Computed values

monoclinic YSc2Ga3N6 in Cm; PBEsol; unit cell volume (Z = 2) 266.0 Å³
trigonal LiSrLaHf3O9 in P3m1; SevenNet-0 (machine-learned potential); unit cell volume 211.3 Å³; number of formula units Z 1
monoclinic ruthenium tetraoxide (RuO4) in C2/c; PET-MAD-S 1.6+D3(BJ) (machine-learned potential); unit cell volume 303.6 Å³; number of atoms in the cell 20
trigonal magnesium dibromide (MgBr2) in P-3m1; LAK; unit cell volume (3 atoms) 81.60 Å³; volume per atom 27.20 Å³
cubic Hf3SnO8 in P-43m; PBEsol (remark: doubtful: two programs disagree under PBEsol); unit cell volume (Z = 1) 131.8 Å³
orthorhombic Y2PtZn in Amm2; r²SCAN+SOC; unit cell volume (8 atoms) 181.1 Å³
ScCoBN in P4/nmm; r2SCAN; unit cell volume (8 atoms) 79.34 Å³
orthorhombic Ti2NbPt3 in Imma; r2SCAN; unit cell volume 374.8 Å³; number of formula units Z 4
rhombohedral Cu2Cr3SbS8 in R-3m; r²SCAN+rVV10; unit cell volume (hexagonal axes, 42 atoms) 747.0 Å³
cubic zirconium(IV) oxide; PET-OMAD-S (machine-learned potential); unit cell volume 129.7 Å³; number of atoms in the cell 12
cubic Zr6InSi in Pm-3; r2SCAN; unit cell volume (Z = 1) 170.6 Å³
tetragonal Na2Ga2SiSe6 in I4/mcm; r²SCAN+rVV10; unit cell volume (44 atoms) 1085 Å³; volume per atom 24.65 Å³
tetragonal KCd4Sb3 in P4/mmm; MS0; unit cell volume (8 atoms) 244.6 Å³; volume per atom 30.58 Å³
tetragonal BaZrO2Cl2 in P4mm; PET-OMat-S (machine-learned potential) (remark: doubtful: it relaxed to a cell whose proportions differ from the given one's by over 8%); unit cell volume (6 atoms) 126.3 Å³
rhombohedral CdInSbTe in R3m; HSE06; unit cell volume (hexagonal axes, Z = 3) 421.8 Å³
orthorhombic Ba3Be4Si4B4O21 in Pmn2_1; r2SCAN; unit cell volume (72 atoms) 761.8 Å³; volume per atom 10.58 Å³